Simulation summary

r2SCAN+U+rVV10 predicts that monoclinic Cs6Fe2O5 (space group #12) has a mean Bader basin volume (Cs) of 33.8 Å³, a mean Bader basin volume (Fe) of 17.0 Å³ and a mean Bader basin volume (O) of 17.8 Å³.